| Compound | Space group | Method | Absorption cross section per particle volume (C_abs/V) for a small sphere immersed in water, 400 to 700 nm [μm²/μm³] | Absorption cross section per particle volume (C_abs/V) for a small sphere immersed in water, 700 to 1350 nm [μm²/μm³] |
|---|---|---|---|---|
| CoAuSe4 | P2/m | r²SCAN | 12 | 2.4 |
| ordered W0.5Mo0.5B | #26 | r²SCAN | 15 | 3.5 |
| Ga2Pd9Hf | #123 | r²SCAN | 12 | 4.2 |
| Y4Ag3In | R-3m | r²SCAN | 22 | 9.5 |
| IrCo3 | #139 | r²SCAN | 12 | 3.9 |
| LaCaC4 | #12 | r²SCAN | 13 | 38 |
| ScPd3O6 | #65 | r²SCAN | 13 | 2.9 |
| La2Ni4InGa | P-3m1 | r²SCAN | 21 | 6.5 |